Simulation summary

We ran MACE-MPA-0+D3(BJ) (machine-learned potential) on BiNO4 (Aem2, No. 39) and found that its conventional cell volume is 319.8 Å³, its number of atoms in the cell is 24 and its volume per atom is 13.33 Å³. When Ba38LaMoBi16O16 (I4/mmm, No. 139) is calculated with r2SCAN+rVV10, the conventional cell volume is 4812 Å³ and the number of formula units Z is 2. When ZnBi2SnO6 (R3, No. 146) is calculated with DFT-PBEsol, the unit cell volume (hexagonal axes) is 401.5 Å³ and the number of formula units Z is 3. We ran r2SCAN+rVV10 on Sr(N3)2 (Fddd) and found that its unit-cell volume (56 atoms) is 815.4 Å³.